Calculated properties

r2SCAN gives GaSb (dopant: Be, doping density: 10^20.23/cm³, growth: 700 °C at anion share 1) a log10 of the holes per cm³ of 20.23, an acceptor level of 0.00997 eV, a log10 of the compensating charge per cm³ of 16.62 and a supersaturation of -0.305 eV.
r2SCAN+rVV10 gives rhombohedral AgAlS₂ (silver aluminium sulfide) (R3̄m) a bulk modulus of 81 GPa.